First-principles data

Task: estimate the r²SCAN+U result for InO₆V₂ (#5).
Answer: 300 K effective density of valence-band states NV 1.1e+21 per cm³, VB1–VB2 splitting in the spin channel of the VBM 1.29 eV and depth of the opposite-spin valence-band top below the VBM 1.39 eV

Q: What does r²SCAN+U give for Ba₄CoO₁₂Re₂ (#166)?
A: The 300 K effective density of valence-band states NV is 3.9e+20 per cm³, the VB1–VB2 splitting in the spin channel of the VBM is 0.10 eV and the depth of the opposite-spin valence-band top below the VBM is 0.47 eV.

Task: estimate the r²SCAN+U+rVV10 result for AgBr₆Mn₂Na (#146).
Answer: 300 K effective density of valence-band states NV 1.2e+20 per cm³, VB1–VB2 splitting in the spin channel of the VBM 0.00 eV and depth of the opposite-spin valence-band top below the VBM 0.04 eV

Q: What does r²SCAN+rVV10 give for Np₂PuRb₃S₆ (#12)?
A: The 300 K effective density of valence-band states NV is 1.4e+20 per cm³, the VB1–VB2 splitting in the spin channel of the VBM is 0.01 eV and the depth of the opposite-spin valence-band top below the VBM is 2.11 eV.

Task: estimate the r²SCAN+rVV10 result for C₉H₆Cu₃O₉ (#11).
Answer: 300 K effective density of valence-band states NV 1.6e+20 per cm³, VB1–VB2 splitting in the spin channel of the VBM 0.00 eV and depth of the opposite-spin valence-band top below the VBM 0.08 eV

Q: What does r²SCAN+U give for Ce₃CmV₄O₁₆ (#21)?
A: The 300 K effective density of valence-band states NV is 6.3e+20 per cm³ and the VB1–VB2 splitting in the spin channel of the VBM is 0.00 eV.

Q: What does r²SCAN+U give for Li4CoSiO6 (C2)?
A: The 300 K effective density of valence-band states NV is 6.8e+19 per cm³, the VB1–VB2 splitting in the spin channel of the VBM is 0.34 eV and the depth of the opposite-spin valence-band top below the VBM is 0.13 eV.

Q: What does r²SCAN+rVV10 give for Ac₂Rb₃Se₆U (#12)?
A: The 300 K effective density of valence-band states NV is 1.4e+21 per cm³, the VB1–VB2 splitting in the spin channel of the VBM is 0.00 eV and the depth of the opposite-spin valence-band top below the VBM is 2.24 eV.

Task: estimate the r²SCAN+U result for CuMn2(PO4)3 (P-1).
Answer: 300 K effective density of valence-band states NV 8.3e+20 per cm³, VB1–VB2 splitting in the spin channel of the VBM 0.09 eV and depth of the opposite-spin valence-band top below the VBM 0.49 eV

Task: estimate the r²SCAN+U result for O₂₄TiV₁₅ (#1).
Answer: 300 K effective density of valence-band states NV 1.8e+20 per cm³, VB1–VB2 splitting in the spin channel of the VBM 0.42 eV and depth of the opposite-spin valence-band top below the VBM 0.55 eV

Q: What does DFT-r2SCAN give for Ga₅La₃NbO₁₄ (#5)?
A: The 300 K effective density of valence-band states NV is 9.2e+20 per cm³.

Task: estimate the r²SCAN+U result for Cl₅CuKV (#15).
Answer: 300 K effective density of valence-band states NV 3.3e+19 per cm³, VB1–VB2 splitting in the spin channel of the VBM 0.09 eV and depth of the opposite-spin valence-band top below the VBM 0.27 eV

Q: What does r²SCAN+U give for CoCr2GeO6 (R3)?
A: The 300 K effective density of valence-band states NV is 1.6e+21 per cm³, the VB1–VB2 splitting in the spin channel of the VBM is 0.00 eV and the depth of the opposite-spin valence-band top below the VBM is 0.48 eV.

Task: estimate the r²SCAN+U result for I₅K₂U (#62).
Answer: 300 K effective density of valence-band states NV 1.2e+21 per cm³, VB1–VB2 splitting in the spin channel of the VBM 0.00 eV and depth of the opposite-spin valence-band top below the VBM 1.17 eV

Task: estimate the r²SCAN+U result for CdCrF₆ (#148).
Answer: 300 K effective density of valence-band states NV 1.1e+21 per cm³, VB1–VB2 splitting in the spin channel of the VBM 0.00 eV and depth of the opposite-spin valence-band top below the VBM 1.28 eV

Task: estimate the r²SCAN+U result for MoO₈RbS₂ (#147).
Answer: 300 K effective density of valence-band states NV 1.7e+21 per cm³, VB1–VB2 splitting in the spin channel of the VBM 0.32 eV and depth of the opposite-spin valence-band top below the VBM 1.40 eV

Q: What does r²SCAN+rVV10 give for Cu(C₃H₄O₃N)₂·2H₂O (#2)?
A: The 300 K effective density of valence-band states NV is 6.8e+20 per cm³, the VB1–VB2 splitting in the spin channel of the VBM is 0.66 eV and the depth of the opposite-spin valence-band top below the VBM is 0.22 eV.

Q: What does r²SCAN+U give for O₄VW (#33)?
A: The 300 K effective density of valence-band states NV is 3.3e+19 per cm³, the VB1–VB2 splitting in the spin channel of the VBM is 0.05 eV and the depth of the opposite-spin valence-band top below the VBM is 2.78 eV.